Simulation summary

Q: What does r²SCAN give for Ca$_{2}$AgAu$_{3}$Ge$_{2}$S$_{8}$ (P2)?
A: The hole conductivity effective mass (directional harmonic mean) is 0.564 m0.

Task: estimate the MVS result for SnSi$_{5}$N$_{8}$ (F$\bar{4}$3m) (remark: doubtful).
Answer: hole conductivity effective mass (directional harmonic mean) 0.883 m0

Task: estimate the rev-vdW-DF2 result for HfRe2S3Se2Te (Cm) (-1.6% biaxial strain in the (001) plane) (remark: doubtful).
Answer: hole conductivity effective mass (directional harmonic mean) 1.625 m0

Task: estimate the rSCAN result for Al4P2AsSb (Pmm2).
Answer: hole conductivity effective mass (directional harmonic mean) 0.367 m0

Q: What does LDA give for CaZn$_{3}$O$_{4}$ (Pm$\bar{3}$m)?
A: The hole conductivity effective mass (directional harmonic mean) is 0.805 m0, the arithmetic mean of the Voigt and Reuss shear moduli is 85.00 GPa, the Hill-averaged Young's modulus is 219.8 GPa, the highest phonon frequency at q = 0 for the cell used in the calculation is 607.5 cm^-1, the Poisson's ratio ν$_{H}$ in the Hill approximation is 0.293 and the longitudinal wave velocity of the polycrystalline aggregate is 6.922 km s⁻¹.

Task: estimate the PBEsol result for Mg$_{4}$CdS$_{5}$ (I$\bar{4}$m2).
Answer: hole conductivity effective mass (directional harmonic mean) 0.746 m0, arithmetic mean of the Voigt and Reuss shear moduli 17.94 GPa, Hill-averaged Young's modulus 48.86 GPa, C11 89.80 GPa and C12 35.73 GPa

Task: estimate the PBEsol+D3(BJ) result for Sr3Al2O6 (I4/mmm) (+1.2% biaxial strain in the (100) plane).
Answer: hole conductivity effective mass (directional harmonic mean) 1.058 m0

Task: estimate the r²SCAN result for BaSrHfS4 (Cmmm) (remark: doubtful).
Answer: hole conductivity effective mass (directional harmonic mean) 0.877 m0

Task: estimate the PBEsol result for Fr$_{2}$K$_{2}$BrCl$_{3}$ (Pm) (remark: doubtful).
Answer: hole conductivity effective mass (directional harmonic mean) 2.015 m0

Q: What does PBEsol give for NaRhSe$_{2}$ (P$\bar{3}$m1)?
A: The hole conductivity effective mass (directional harmonic mean) is 1.358 m0, the arithmetic mean of the Voigt and Reuss shear moduli is 30.35 GPa, the Hill-averaged Young's modulus is 77.92 GPa, the C11 is 125.1 GPa and the C12 is 46.49 GPa.

Q: What does LDA+SOC give for NaNbS$_{2}$ (P$\bar{6}$m2) (-3% (0001) biaxial strain, out-of-plane dimension fixed) (remark: doubtful)?
A: The hole conductivity effective mass (directional harmonic mean) is 0.553 m0.

Task: estimate the HSE06 result for Au$_{2}$CdGeS$_{3}$Se (Cm) (remark: doubtful: two programs disagree under PBEsol).
Answer: hole conductivity effective mass (directional harmonic mean) 0.484 m0